First-principles data

Pb2HfGeN4 in Cm by r2SCAN meta-GGA → cell volume V (Z = 2) 261.2 Å³, volume per atom 16.32 Å³